First-principles data

r2SCAN meta-GGA predicts that CaNaAsO4 [Pnma, No. 62] has a mean force-constant self-term for Na of 58 N/m, a mean force-constant self-term for Ca of 139 N/m, a mean force-constant self-term for As of 806 N/m and a mean force-constant self-term for O of 248 N/m.